Simulation summary

crystal & symmetry & functional & result \\
\hline
Li2CeTmSe4 & #10 & r2SCAN & unit cell volume 191.5 Å³; number of atoms in the cell 8 \\
Be2AlB2 & #139 & r2SCAN & unit cell volume (Z = 2) 82.00 Å³ \\
SnSiO4 & F-43m & rigid-ion Morse (force field) & unit cell volume 540.8 Å³; number of atoms in the cell 24 \\
Sn4S3Te & #65 & SG4 & unit cell volume 401.8 Å³; number of atoms in the cell 16; volume per atom 25.11 Å³ \\
chalcopyrite AgAlTe2 & - & PBEsol & unit cell volume 478.5 Å³; number of atoms in the cell 16 \\
Pb2SiC & #8 & MACE-MPA-0 (machine-learned potential) & unit cell volume (16 atoms) 360.0 Å³ \\
InSbSe3 & #36 & r2SCAN+D3(BJ) & unit cell volume (20 atoms) 533.6 Å³; volume per atom 26.68 Å³ \\
GdI3·9H2O & #59 & r2SCAN+rVV10 & unit cell volume 783.7 Å³; number of formula units Z 2 \\